When SrZn2AsN in Cmcm is calculated with r2SCAN meta-GGA, the distance to the next valence band is 0.14 eV.

We ran r2SCAN+U+rVV10 shifted to the HSE06 gap on AlBr6Mn in C2/m and found that its theoretical onset above band gap is 0.10 eV, its onset of direct absorption at 10 per μm is 1.75 eV, its direct absorption at 589 nm is 8.7 per μm and its efficiency of an ideal solar cell 0.5 μm thick by direct absorption is 29.1 %.

We ran LDA (VWN) on MoN2Ru in R-3m and found that its density of states within about 0.2 eV of the Fermi level is 0.706 states/eV per atom and its mean Fermi velocity is 4.660 10⁵ m/s.

When Ga2PdRh3 in Pmc21 is calculated with r2SCAN meta-GGA, the plasma frequency is 2.56 eV, the rms Fermi velocity is 2.36 ×10⁵ m/s, the resistivity times mean free path is 19.5 ×10⁻¹⁶ Ω m², the lowest plasma frequency is 2.14 eV, the highest plasma frequency is 2.87 eV and the resistivity times mean free path along best axis is 15.2 ×10⁻¹⁶ Ω m².

When CoCuNaO4 in P2/m is calculated with r2SCAN+U, the quadrupole coupling size (Cu) is 2.17 MHz, the highest NQR line (Cu) is 1.14 MHz, the field gradient Vzz (Co) is -0.62 ×10²¹ V/m², the field gradient's asymmetry (Co) is 0.74, the quadrupole coupling size (Co) is 6.28 MHz and the highest NQR line (Co) is 1.27 MHz.

We ran r2SCAN meta-GGA on BaU2B2O10 in C2/m and found that its mean Bader charge (Ba) is 1.71 e, its mean Bader charge (U) is 3.09 e, its mean Bader charge (B) is 2.42 e and its mean Bader charge (O) is -1.27 e.

When n-type carriers in Cu2S3SeSiZn in Cm is calculated with HSE06 + SOC, the highest power factor over relaxation time (300 K) is 5.0 ×10¹⁰ W/(m K² s), the highest power factor over relaxation time (600 K) is 21 ×10¹⁰ W/(m K² s) and the highest power factor over relaxation time (900 K) is 48 ×10¹⁰ W/(m K² s).

We ran DFT-LDA on the B2Mo2V(101) surface in P4/mbm (thickness t = 9.6 Å) and found that its density of states within about 0.2 eV of the Fermi level is 0.567 states/eV per atom.